Calculated properties

CsCdP (P-6m2, #187)
functional: r2SCAN
conduction-band effective mass: 0.08 mₑ

Ba$_2$H$_3$I (P-3m1, #164)
functional: r2SCAN
conduction-band effective mass: 0.50 mₑ

molybdenum(IV) selenide (MoSe$_2$) (P-6m2, #187)
functional: rev-vdW-DF2
conduction-band effective mass: 0.59 mₑ
lab value: MoSe2 (P63/mmc): electron mass 0.8 m_e (monolayer)

Tl$_2$Ac$_2$PaS$_6$ (C2/m, #12)
functional: r2SCAN+rVV10
conduction-band effective mass: 2.70 mₑ

chloroaniline (C$_6$H$_6$ClN) (Pnma, #62)
functional: r2SCAN+rVV10
conduction-band effective mass: 0.99 mₑ

La$_2$AgAlTe$_5$ (Cmc2$_1$, #36)
functional: r2SCAN+rVV10
conduction-band effective mass: 0.70 mₑ

CaV$_2$O$_4$ (P1, #1)
functional: r2SCAN+U
conduction-band effective mass: 21.00 mₑ

ZnV$_3$O(PO$_4$)$_3$ (P2$_1$, #4)
functional: r2SCAN+U
conduction-band effective mass: 7.50 mₑ

KRbAsOF$_5$ (Imm2, #44)
functional: HSE06
conduction-band effective mass: 0.72 mₑ

Rb$_2$LiCl$_3$ (Cmcm, #63)
functional: r2SCAN+rVV10
conduction-band effective mass: 0.44 mₑ

CdH$_2$P$_2$O$_7$ (C2/c, #15)
functional: r2SCAN
conduction-band effective mass: 0.50 mₑ

Li14P2N6O3 (P-3), +1.2% biaxial strain in the (0001) plane
functional: TPSS
conduction-band effective mass: 0.61 mₑ

AgCNH$_2$S$_2$ (I-42d, #122)
functional: r2SCAN
conduction-band effective mass: 0.79 mₑ

RuW$_2$Se$_4$ (P-1, #2)
functional: r2SCAN
conduction-band effective mass: 1.10 mₑ

Rb$_2$GaF$_5$ (P4/mmm, #123)
functional: r2SCAN
conduction-band effective mass: 0.58 mₑ

BaCa$_2$SnBr$_8$ (P2/m, #10)
functional: r2SCAN+rVV10
conduction-band effective mass: 0.99 mₑ